First-principles data

At the r2SCAN+rVV10 level, orthorhombic In4AsP3 (Amm2) shows a cell volume per atom of 26 Å³ per atom.
According to DFT-r2SCAN, Y4AgGa3 (P4/mmm) has a N(EF) of 0.51 per eV per atom.
At the DFT-r2SCAN level, monoclinic Sc8Ga2Sn (C2/m) shows a plasma frequency of 1.77 eV, a √⟨v_F²⟩ of 1.73 ×10⁵ m/s, a product of electrical resistivity ρ and carrier mean free path λ of 29.6 ×10⁻¹⁶ Ω m², a lowest plasma frequency ωp of 1.55 eV, a largest intraband plasma frequency of 2.07 eV and an electrical resistivity times electron mean free path (ρ·λ) for transport along the best axis of 21.8 ×10⁻¹⁶ Ω m².
According to DFT-r2SCAN, Ag2TcO2F4 (C2/m) has an effective hole mass mh parallel to [101] of 0.62 m₀, an effective mass of holes in the b direction of 9.1 m₀ and an effective hole mass 4° away from the [10−1] direction of 19 m₀.
At the HISS level, monoclinic CoV2S6 (C2/m) shows a largest local magnetic moment (spin contribution) of 1.142 μB.
According to DFT-r2SCAN, orthorhombic VFeRuPt (Pmmm) has a d ln μ/d ln V of the magnetic moment μ of 1.90 and a bulk modulus B of 208 GPa.
At the r2SCAN+rVV10 level, TaN(11-20) [P-6m2] grown on AgAlTe2(101) [I-42d] (remark: this method failed a lab check: work of separation) shows an ideal work of separation (W_sep) of 1.82 J/m2.
At the DFT-r2SCAN level, Y4Ni3Al (Pmm2) shows an enthalpy of formation of -0.4 eV per atom.
According to r2SCAN+U, RaNi2F6 (P-31m) has an enthalpy of formation of -2.9 eV per atom.
According to r2SCAN with spin–orbit coupling, p-type transport in tetragonal HgZnSe2 (I-42d) (remark: The undoped crystal's own electrons and holes change the coefficient by 10 μV/K or more up to 10¹⁸ per cm³ at 600 K and up to 10¹⁹ at 900 K, and the second set's often at heavier doping and lower temperature too. Those values, of which some even have their sign reversed, hang on the gap, and on giving electrons and holes the same relaxation time. r2SCAN usually makes a gap too narrow. HSE06 gives these bands a gap of 0.92 eV) has a peak τ-scaled power factor σS²/τ at 300 K of 7.8 ×10¹⁰ W/(m K² s), a peak τ-scaled power factor σS²/τ at 600 K of 28 ×10¹⁰ W/(m K² s) and a peak τ-scaled power factor σS²/τ at 900 K of 54 ×10¹⁰ W/(m K² s).
According to r2SCAN+rVV10, C4H8Br2CuN2O4 (C2/c) has a ΔE_hull of 340 meV atom⁻¹, a cohesive energy Ec of 4.09 eV per atom and a mass per unit volume of 2.66 g/cc.
According to r2SCAN with spin–orbit coupling, holes in Rb2AgTaS4 (Fddd) has a peak τ-scaled power factor σS²/τ at 300 K of 12 ×10¹⁰ W/(m K² s), a peak τ-scaled power factor σS²/τ at 600 K of 27 ×10¹⁰ W/(m K² s) and a peak τ-scaled power factor σS²/τ at 900 K of 37 ×10¹⁰ W/(m K² s).
At the DFT-r2SCAN level, Nd3Co13B2 (P6/mmm) shows a Co–B nearest-neighbor distance of 2.06 Å, a NN Co–Co separation of 2.39 Å and a Nd–Co nearest-neighbor distance of 2.93 Å.
At the r2SCAN+rVV10 level, triclinic C8H8N2S (P-1) shows a C45 of -4.3 GPa, a C46 of 0.7 GPa and a C56 of 0.5 GPa.
According to DFT-r2SCAN, Ti2NbSn (Ama2) has a cell volume per atom of 18 Å³ per atom.
At the r2SCAN+rVV10 shifted to the HSE06 gap level, orthorhombic In(SH)Se (Cmc21) shows a refractive index n along [100] at λ = 589 nm of 2.77, a refractive index nb at 589 nm of 2.59 and a refractive index for 589 nm light polarised parallel to the c-axis of 2.63.
According to DFT-r2SCAN, tetragonal HfTiSn (P4/nmm) has a Hf 5d orbital occupancy per atom of 3.1, a Hf 5d-band center vs. EF (occupied states) of -1.85 eV, a Ti 3d orbital occupancy per atom of 2.9, a Ti 3d-band center vs. EF (occupied states) of -1.45 eV, a Sn 5s orbital occupancy per atom of 1.3 and a Sn 5s-band center vs. EF (occupied states) of -8.26 eV.
At the DFT-r2SCAN level, SrAu4Zn2 (I4/mmm) shows a C11 of 129 GPa, a C12 of 95.9 GPa, a C13 of 62.7 GPa, a C33 of 175 GPa, a C44 of 16.0 GPa and a C66 of 13.2 GPa.
At the DFT-r2SCAN level, rhombohedral La3Ni7Ru2 (R-3m) shows a real part of the dielectric function at 633 nm of -2.7 and a dielectric loss factor ε″ at 633 nm wavelength of 28.
At the DFT-r2SCAN level, ZrCoIrIn (F-43m) shows a N(EF) of 0.31 per eV per atom.
According to PBEsol+SOC, tetragonal Zr2MoPd (P4/mmm) has an electronic density of states near the Fermi level (within about 0.2 eV) of 0.671 states/eV per atom and an average Fermi velocity of 3.632 10⁵ m/s.
At the r2SCAN+rVV10 level, Ti2AlC(0001) [P63/mmc] grown on WC(10-11) [P-6m2] shows an ideal work of separation (W_sep) of 4.93 J/m2, a closest atomic contact across the interface of 2.33 Å and a contact potential difference Φ(Ti2AlC) − Φ(WC) of 0.61 eV.
At the r2SCAN+U+rVV10 level, trigonal Cs3KMn2Br9 (P-3m1) shows a cell volume per atom of 34 Å³ per atom.
According to r2SCAN+rVV10, rhombohedral KYTeS (R3m) has an enthalpy of formation of -1.9 eV per atom.
At the r2SCAN+U and HSE06 level, CrVO3 (R-3) shows a centre of the most intense infrared absorption band of 502 cm⁻¹, an infrared intensity IIR of the strongest IR-active phonon of 2427 km/mol, a total infrared intensity of 4686 km/mol and a highest longitudinal-optic (LO) polar mode frequency of 730 cm⁻¹.
At the DFT-r2SCAN level, Be2(BO3)Cl (R-3c) shows an E(VB) − E(VB−1) of 0.00 eV.
According to r2SCAN+rVV10 shifted to the HSE06 gap, triclinic C26H26N2O3S (P1) has an optical absorption edge at 10 μm⁻¹ (direct transitions only) of 2.30 eV and an α_direct at λ = 589 nm of 0.00 per μm.
At the DFT-HSE06 level, tetragonal Ba2Ca2Bi2O (I4/mmm) shows a theoretical electronic band gap of 0.9 eV.
At the DFT-r2SCAN level, monoclinic CuCrZrS4 (P2/m) shows a cell volume per atom of 18 Å³ per atom.
According to DFT-r2SCAN, D022 VAl3 has a V-3d N(EF) per eV per V atom of 0.60 and an Al-3p N(EF) per eV per Al atom of 0.018.
According to DFT-r2SCAN, tetragonal YPd4Cu3 (P4/mmm) has a reflectance (λ = 450 nm) of 55 %, a reflectance (λ = 550 nm) of 57 %, a reflectance (λ = 633 nm) of 57 % and a reflectance (λ = 650 nm) of 56 %.
At the r2SCAN+rVV10 with HSE06 band edges level, Fm-3m Cu(110) on F-43m BeSe(110) (remark: this method failed a lab check: a barrier's change between two metals on one substrate) shows a φBn of 1.55 eV and a φBp of 1.78 eV.